{"compound": "ZrSe2/WS2 heterobilayer", "method": "r2SCAN+rVV10", "Eb [meV Å⁻²]": 15.78, "vertical distance between the layers [Å]": 3.397, "interfacial dipole shift [eV]": 0.058}
{"compound": "MoS2/BiClTe heterobilayer", "method": "r2SCAN+rVV10", "Eb [meV Å⁻²]": 14.0, "vertical distance between the layers [Å]": 3.57, "interfacial dipole shift [eV]": 0.0708}
{"compound": "Bi2Te2S/GeH heterobilayer", "method": "r2SCAN+rVV10", "remark": "unreliable, as it has next to no gap", "Eb [meV Å⁻²]": 8.82, "vertical distance between the layers [Å]": 2.841}
{"compound": "WSeTe/In2Se3-oct heterobilayer", "method": "r2SCAN+rVV10", "remark": "unreliable, as it has next to no gap", "Eb [meV Å⁻²]": 16.05, "vertical distance between the layers [Å]": 3.694, "interfacial dipole shift [eV]": -0.698}
{"compound": "MoxW1−xSe2 (x = 0.25)/WS2 heterobilayer", "method": "r2SCAN+rVV10", "Eb [meV Å⁻²]": 17.68, "vertical distance between the layers [Å]": 3.455, "interfacial dipole shift [eV]": -0.025}
{"compound": "MoxW1−xTe2 (x = 0.25)/PtTeSe heterobilayer", "method": "r2SCAN+rVV10", "Eb [meV Å⁻²]": 16.87, "vertical distance between the layers [Å]": 3.577, "interfacial dipole shift [eV]": -0.339}
{"compound": "WTeS/MoSTe heterobilayer", "method": "r2SCAN+rVV10", "Eb [meV Å⁻²]": 18.25, "vertical distance between the layers [Å]": 3.645, "interfacial dipole shift [eV]": 0.149}
{"compound": "BiTeI/Sb2Te3 heterobilayer", "method": "r2SCAN+rVV10", "Eb [meV Å⁻²]": 12.2, "vertical distance between the layers [Å]": 3.64, "interfacial dipole shift [eV]": 0.0102}
{"compound": "MoTeS/MoxW1−xTe2 (x = 0.25) heterobilayer", "method": "r2SCAN+rVV10", "remark": "unreliable, as it has next to no gap", "Eb [meV Å⁻²]": 18.1, "vertical distance between the layers [Å]": 3.56, "interfacial dipole shift [eV]": 0.226}
{"compound": "ZrNBr/HfS2 heterobilayer", "method": "r2SCAN+rVV10", "Eb [meV Å⁻²]": 13.6, "vertical distance between the layers [Å]": 3.40, "interfacial dipole shift [eV]": -0.0591}
{"compound": "HfSSe/ZrSSe heterobilayer", "method": "r2SCAN+rVV10", "Eb [meV Å⁻²]": 13.9, "vertical distance between the layers [Å]": 3.43, "interfacial dipole shift [eV]": -0.0251}
{"compound": "PbBi2Te4 on HfS3", "method": "r2SCAN+rVV10", "Eb [meV Å⁻²]": 15.02, "vertical distance between the layers [Å]": 3.506}
{"compound": "Bi2Te3 on SiH", "method": "r2SCAN+rVV10", "Eb [meV Å⁻²]": 8.32, "vertical distance between the layers [Å]": 2.86, "interfacial dipole shift [eV]": 0.0231}
{"compound": "ScOBr/MgPSe3 heterobilayer", "method": "r2SCAN+rVV10", "Eb [meV Å⁻²]": 10.1, "vertical distance between the layers [Å]": 3.54, "interfacial dipole shift [eV]": -0.0341}
{"compound": "SnSe2/PtTeS heterobilayer", "method": "r2SCAN+rVV10", "Eb [meV Å⁻²]": 14.28, "vertical distance between the layers [Å]": 3.32, "interfacial dipole shift [eV]": -0.194}
{"compound": "PbI2 on BiClTe", "method": "r2SCAN+rVV10", "Eb [meV Å⁻²]": 9.33, "vertical distance between the layers [Å]": 3.769, "interfacial dipole shift [eV]": -0.038}